DFT results

At the PET-MAD-S 1.6 (machine-learned potential) level, In2S (Pn-3m) shows a unit-cell volume (Z = 2) of 236.5 Å³.
According to MACE-MPA-0 (machine-learned potential), Be2SnPbPAs3 (P1) has a conventional cell volume of 179.5 Å³ and a number of atoms in the cell of 8.
According to r2SCAN, Al2AsP (P-4m2) has a volume of the unit cell of 86.54 Å³ and a number of formula units Z of 1.
According to r2SCAN, TiCu5 (Cmmm) has a unit cell volume (12 atoms) of 148.2 Å³ and a volume per atom of 12.35 Å³.